Simulation summary

With MACE-MPA-0 (machine-learned potential), we obtain for W3Pt (space group Pm-3m) a cell volume V (Z = 1) of 62.90 Å³ and a volume per atom of 15.72 Å³.
With rev-vdW-DF2, we obtain for SnGeO2 (space group #74) a volume of the conventional unit cell of 518.8 Å³, a number of formula units Z of 8 and a volume per atom of 16.21 Å³.
Calculations on KNaH2O2 (space group #6) with SevenNet-l3i5+D3(BJ) (machine-learned potential) yield a cell volume of 79.62 Å³ and a number of formula units Z of 1.
Calculations on GdScS3 (space group Pnma) with optB86b-vdW yield a volume of the conventional unit cell of 423.2 Å³ and a number of atoms in the cell of 20.
With PET-OMat-S (machine-learned potential), we obtain for Ti3Ni4 (space group #139) a volume of the conventional unit cell (14 atoms) of 183.5 Å³ and a volume per atom of 13.11 Å³.
Calculations on Ag2AuGaF6 (space group #12) with r2SCAN yield a unit cell volume of 279.6 Å³ and a number of formula units Z of 2.
Calculations on LaCeTaO6 (space group #150) with r2SCAN yield a unit cell volume (Z = 3) of 382.3 Å³.
Calculations on MgFeO(AsO4) (space group #15) with PBE+U yield a unit cell volume of 394.2 Å³ and a number of atoms in the cell of 32.
Calculations on Y3IrAg2 (space group #164) with PBEsol yield a volume of the conventional unit cell of 129.2 Å³ and a number of atoms in the cell of 6.
With PBEsol, we obtain for AgSnSb (space group #216) a unit cell volume (12 atoms) of 305.1 Å³.
Calculations on LaNi2In (space group #194) with r2SCAN yield a unit cell volume of 160.3 Å³, a number of formula units Z of 2 and a volume per atom of 20.04 Å³.
Calculations on Hf2S5 (space group #60) with r2SCAN+rVV10 yield a unit cell volume (28 atoms) of 489.7 Å³.
Calculations on PtB (space group I4/mmm) with r2SCAN+D3(BJ)-ATM+SOC yield a unit cell volume (Z = 4) of 108.5 Å³ and a volume per atom of 13.57 Å³.
Calculations on C4H7AsO2S2 (space group #19) with r2SCAN+rVV10 yield a volume of the unit cell of 707.8 Å³ and a number of atoms in the cell of 64.
Calculations on PbIrF6 (space group R-3) with SevenNet-l3i5 (machine-learned potential) yield a unit cell volume (hexagonal axes, 24 atoms) of 441.4 Å³.
Calculations on La2Ge2S (space group #166) with GAM yield a cell volume V (hexagonal axes) of 384.0 Å³ and a number of atoms in the cell of 15.